Computed values

According to HSEsol, GaCu3P2 (I-42d) has a magnetic moment of 0.00 μB/formula unit.
According to DFT-r2SCAN, Ga4AuTi5 (P4/mmm) has a magnetic moment of 0.00 μB/formula unit.
According to DFT-r2SCAN, Au5Mn3 (P4/mmm) (remark: other calculations of this phase find no net moment) has a magnetic moment of 12.74 μB/formula unit.
According to DFT-r2SCAN, Ga6CoO (P21/c) (remark: the magnetic order is undecided) has a magnetic moment of 0.00 μB/formula unit.